{"formula": "LaNiC2", "sg": "Amm2, No. 38", "xc": "r2SCAN", "unit cell volume (Z = 2) [Å³]": 111.3}
{"formula": "MnFePd6", "sg": "Fm-3m", "xc": "r2SCAN", "volume of the conventional unit cell [Å³]": 466.9, "number of formula units Z": 4}
{"formula": "NaCl-type GdP", "xc": "r2SCAN", "unit-cell volume (8 atoms) [Å³]": 189.5}
{"formula": "2H-CuAlO2", "sg": "P63/mmc", "xc": "PBEsol", "unit-cell volume (8 atoms) [Å³]": 79.23, "volume per atom [Å³]": 9.903}
{"formula": "Al7PAs6", "sg": "R3m, No. 160", "xc": "r2SCAN", "volume of the unit cell (hexagonal axes) [Å³]": 945.4, "number of formula units Z": 3, "volume per atom [Å³]": 22.51}
{"formula": "HfZrTiNi4P4", "sg": "Pm, No. 6", "xc": "r2SCAN", "unit cell volume (11 atoms) [Å³]": 154.3, "volume per atom [Å³]": 14.02}
{"formula": "Nb4AlC2P", "sg": "P-6m2, No. 187", "xc": "SevenNet-0 (machine-learned potential)", "cell volume (Z = 1) [Å³]": 114.8}
{"formula": "Cs3Hg3P2", "sg": "R-3m", "xc": "PBEsol", "unit cell volume (hexagonal axes) [Å³]": 758.4, "number of formula units Z": 3, "volume per atom [Å³]": 31.60}
{"formula": "La5RhTe4", "sg": "C2/m, No. 12", "xc": "r2SCAN+rVV10", "volume of the unit cell (Z = 4) [Å³]": 1307}
{"formula": "CdPb3Te4", "sg": "Pmm2, No. 25", "xc": "PBEsol", "unit-cell volume (Z = 1) [Å³]": 257.7}
{"formula": "B3Al2P5", "sg": "C2, No. 5", "xc": "PBE", "volume of the unit cell [Å³]": 299.1, "number of atoms in the cell": 20}
{"formula": "Au3BiSe4", "sg": "C2/m", "xc": "r2SCAN", "cell volume [Å³]": 378.8, "number of formula units Z": 2}
{"formula": "Sn2Zn5S7", "sg": "R3m, No. 160", "xc": "r2SCAN", "cell volume V (hexagonal axes) [Å³]": 943.1, "number of formula units Z": 3, "volume per atom [Å³]": 22.46}
{"formula": "Li2TaNbO6", "sg": "R3, No. 146", "xc": "RPBE", "cell volume (hexagonal axes, 30 atoms) [Å³]": 357.1}
{"formula": "Tl2TiS4", "sg": "Pbca", "xc": "r2SCAN+rVV10", "cell volume [Å³]": 1335, "number of formula units Z": 8}
{"formula": "CoPd4Ni4", "sg": "I4/mmm, No. 139", "xc": "EAM (force field)", "unit cell volume [Å³]": 232.3, "number of formula units Z": 2}